CaGe3 (No. 139) by DFT (r2SCAN) -> net magnetization 0.00 μB/atom
Ag2HgSnS2Se2 (No. 42) by BEEF-vdW -> minimum optical phonon frequency ω_min at the Γ point (imaginary modes negative) 15.35 cm-1
La4Y2O9 (C2/m) by DFT (r2SCAN) -> E_form -3.74 eV/atom
BaRhInSn (No. 160), 119Sn Mössbauer spectrum by DFT (r2SCAN) -> Sn Mössbauer shift δ (w.r.t. CaSnO3 or SnO2) 1.89 mm/s, tin quadrupole splitting Δ -1.18 mm/s, principal EFG component V_zz at the Sn site 14.2 ×10²¹ V/m², Sn quadrupolar asymmetry parameter η_Q 0.00